Crystal	Symmetry	Case	Functional	Remark	Result
Cs2UTa3O12	R-3m	-	hybrid DFT (HSE06)	-	maximum absolute site-projected moment within O spheres 0.12 μB
triclinic ordered Hf0.75Zr0.25O2	P1	chlorine-for-oxygen substitution (Cl_O), 1a position (0.34, 0.64, 0.6), optimal growth conditions for forming this defect	r²SCAN with HSE06 band edges	-	defect formation enthalpy with the Fermi energy at midgap 1.12 eV
NiPd6Cu	P4/mmm	-	DFT (r2SCAN)	-	first-neighbor distance r(Ni–Pd) 2.70 Å; nearest-neighbour spacing d(Pd–Pd) 2.70 Å; first-neighbor distance r(Pd–Cu) 2.72 Å
hexagonal DyLiGe	P-62m	electron carriers	hybrid DFT (HSE06)	-	Seebeck coefficient S at room temperature and doping concentration 1e+18 cm⁻³ -35 μV K⁻¹; Seebeck coefficient S at room temperature and doping concentration 1e+19 cm⁻³ -37 μV K⁻¹; Seebeck coefficient S at room temperature and doping concentration 1e+20 cm⁻³ -40 μV K⁻¹; Seebeck coefficient S at room temperature and doping concentration 1e+21 cm⁻³ -11 μV K⁻¹
rhombohedral GaS	R-3m	interstitial hydrogen (H_i)	the study of a defect in DD-RSH-CAM (with r²SCAN+rVV10's lattice and size correction)	-	acceptor charge transition level (CTL) of the defect above E_V in DD-RSH-CAM 1.53 eV; deepest defect level from the nearest band edge (DD-RSH-CAM) 1.23 eV; interstitial H donor level below the CBM (DD-RSH-CAM) 1.23 eV; H⁺ interstitial formation energy for E_F at the top of the valence band (DD-RSH-CAM, chemical potential set by H2 gas) 0.44 eV
hexagonal Sc2PBi	P63/mmc	1.5 GPa	hybrid DFT (HSE06)	-	lowest zone-center optical phonon frequency (negative if imaginary) 61.55 1/cm
tetragonal AgGaBa2O4	P4/mmm	in the Ba2ScAgO4 lattice	DFT-PBEsol	-	compression modulus 64 GPa
orthorhombic IrTaSi	Pnma	-	DFT (r2SCAN)	-	unscreened Drude plasma energy 1.95 eV; lowest bare plasma energy over all polarisations 1.69 eV; solar absorptance α_s (opaque) 47 %; visible light transmittance of a 10 nm film 18 %; mean imaginary dielectric constant ε₂ due to interband transitions at wavelengths of 800 to 2500 nm 24
monoclinic MoNpBi2O8	C2/m	-	r²SCAN+U	-	absolute value of eQV_zz/h at the molybdenum nucleus 3.22 MHz; Mo NQR frequency ν_NQR (highest line) 0.880 MHz
Si2N2O	Cmc21	vacancy of Si next to interstitial H	hybrid DFT (HSE06)	-	total magnetization for charge state q = -2 1 μB
orthorhombic LaS2	Pnma	nitrogen-for-sulfur substitution (N_S), Wyckoff 4c, x = 0.1, y = 0.25, z = 0.66, in the chemical potential limit that most favors the defect	r²SCAN with HSE06 band edges	-	defect formation energy at the valence band maximum (q = +1) 2.87 eV; defect formation energy at the valence band maximum (q = 0) 3.00 eV; defect formation energy at the valence band maximum (q = -1) 4.04 eV
tetragonal Mo3Ge2	I-42m	nonmagnetic calculation	DFT (r2SCAN)	-	calculated band gap 0.0 eV
monoclinic Sm2PmRb3S6	C2/m	-	r²SCAN+rVV10	-	volume per atom 28 Å^3/atom
Cs2SeS4	C2/m	-	r²SCAN+rVV10	-	CBM effective mass 0.66 m_0
orthorhombic PdSi2	Cmce	-	DFT (r2SCAN)	-	density of states at the Fermi level 0.33 per eV per atom
tetragonal Ag2YLa2	P4/mbm	-	DFT (r2SCAN)	-	volume per atom 29 Å^3/atom
monoclinic Al7Ti	P2/m	-	DFT-PBEsol	-	lowest zone-center optical phonon frequency (negative if imaginary) 100.5 1/cm; electron-phonon coupling constant λ 0.414; electron MFP at room temperature 9.216 nm
HfNb2Zn	P4/mmm	-	DFT (r2SCAN)	-	⟨q_Bader⟩(Hf) 1.04 e; ⟨q_Bader⟩(Nb) -0.05 e; ⟨q_Bader⟩(Zn) -0.94 e
IrN2	P21/c	Be substituting for N (site 1 of 2), 1 in 24	hybrid DFT (HSE06)	-	substitution energy 2.0 eV
orthorhombic Ru2NbHf	Pmma	-	DFT (r2SCAN)	-	density of states at the Fermi level 0.71 per eV per atom
orthorhombic AlGa3P2Sb2	Pmm2	-	DFT-PBEsol	-	compression modulus 66 GPa
monoclinic ZnPd2Mg8	C2/m	-	DFT (r2SCAN)	metallic, and in good metals electrons carry most of the heat	bulk-to-shear modulus ratio 2.10; longitudinal speed of sound 4.88 km s⁻¹; S-wave velocity V_S 2.63 km s⁻¹; Debye-averaged speed of sound 2.94 km s⁻¹; θ_D 328 K; minimum lattice thermal conductivity 0.79 W/mK
orthorhombic Pt3Rh3Ti2	Pmmm	-	DFT (r2SCAN)	-	electron occupation of the 3d subshell per titanium atom 2.8; E_F-referenced center of mass of the occupied Ti 3d partial DOS -2.76 eV; electron occupation of the 4d subshell per rhodium atom 8.2; E_F-referenced center of mass of the occupied Rh 4d partial DOS -2.90 eV; electron occupation of the 5d subshell per platinum atom 8.8; E_F-referenced center of mass of the occupied Pt 5d partial DOS -4.05 eV
Y2PdZn	P4/mmm	-	DFT (r2SCAN)	-	unscreened Drude plasma energy 4.47 eV; lowest bare plasma energy over all polarisations 4.20 eV; energy of the lowest plasmon mode 11.98 eV; −ε′/ε″ (633 nm) 0.61; solar absorptance α_s (opaque) 41 %; visible light transmittance of a 10 nm film 45 %